Simulation summary

When monoclinic Y$_6$P$_2$As$_3$Sb [C2/m] is calculated with HSE06, the formation energy from the elements is -1.73 eV atom⁻¹. When rhombohedral YScIn$_2$N$_4$ [R$\bar{3}$m] is calculated with LAK (remark: doubtful: it includes the strain energy of another functional's geometry), the formation energy from the elements is -0.95 eV atom⁻¹. We ran r2SCAN on Sn4PbGeSi2 [Cm] and found that its formation energy from the elements is 0.17 eV atom⁻¹. When tetragonal Ca$_3$Cu$_2$Ga [P4/mmm] is calculated with HSE06, the formation energy from the elements is -0.14 eV atom⁻¹. We ran LDA on monoclinic MgGeSb$_2$O$_8$ [C2/m] (remark: doubtful: it includes the strain energy of another functional's geometry) and found that its formation energy from the elements is -1.79 eV atom⁻¹. We ran r2SCAN on tetragonal Ba$_3$STe$_2$ [I4/mmm] and found that its formation energy from the elements is -2.17 eV atom⁻¹. When hexagonal SiO$_2$ (silica) [P6$_1$] is calculated with r2SCAN, the formation energy from the elements is -3.01 eV atom⁻¹. Measurements on SiO2 (phase not stated) find a formation enthalpy of -3.138 eV/atom (298 K). We ran r2SCAN on YGeO [P4/nmm] and found that its formation energy from the elements is -2.29 eV atom⁻¹. When tetragonal Ti$_5$MoSi$_2$ [P$\bar{4}$m2] is calculated with LDA (remark: doubtful: it includes the strain energy of another functional's geometry), the formation energy from the elements is -0.53 eV atom⁻¹. We ran RPA@r2SCAN on BaCa2S3 [P-3m1] and found that its formation energy from the elements is -2.47 eV atom⁻¹. We ran r2SCAN on tetragonal ZrRh$_4$Zn$_2$Ge [P4/mmm] and found that its formation energy from the elements is -0.73 eV atom⁻¹. When trigonal KLiPtBr$_6$ [P312] is calculated with r2SCAN+rVV10, the formation energy from the elements is -1.00 eV atom⁻¹. We ran r2SCAN on RbNdSiC<sub>4</sub>N<sub>8</sub> [I-4] and found that its formation energy from the elements is -0.61 eV atom⁻¹. When Mn2FePt [I-4m2] is calculated with r2SCAN, the formation energy from the elements is -0.33 eV atom⁻¹. When tetragonal MnFe$_2$ZnC [P4/mmm] is calculated with r2SCAN, the formation energy from the elements is 0.04 eV atom⁻¹. When tetragonal Hg$_2$Mo$_2$NiIr$_3$ [I4mm] is calculated with PBEsol, the formation energy from the elements is -0.01 eV atom⁻¹. We ran PET-OMat-S+D3(BJ) (machine-learned potential) on an isolated sheet of trigonal Ga$_2$TeSe [P3m1] (1 ML) and found that its formation energy from the elements is -0.34 eV atom⁻¹. We ran MS1 on tetragonal Au$_2$PdIn [I4/mmm] and found that its formation energy from the elements is -0.30 eV atom⁻¹. We ran r2SCAN on cubic Sr$_2$RhTaO$_6$ [Fm$\bar{3}$m] and found that its formation energy from the elements is -2.74 eV atom⁻¹. We ran LAK on tetragonal BaSrPdO$_2$Se [I4/mmm] (remark: doubtful: it includes the strain energy of another functional's geometry) and found that its formation energy from the elements is -1.96 eV atom⁻¹. We ran r2SCAN on Y3MgRh4 [R-3m] and found that its formation energy from the elements is -0.80 eV atom⁻¹. When hexagonal CaY$_2$Zn$_6$ [P6/mmm] is calculated with r2SCAN, the formation energy from the elements is -0.38 eV atom⁻¹. When monoclinic Ta$_2$MoS$_6$ [Cm] is calculated with r2SCAN+rVV10, the formation energy from the elements is -1.12 eV atom⁻¹. We ran HSE06 on tetragonal Ag$_3$IrAu$_2$ [P4/mmm] (remark: doubtful: it includes the strain energy of another functional's geometry) and found that its formation energy from the elements is 0.21 eV atom⁻¹.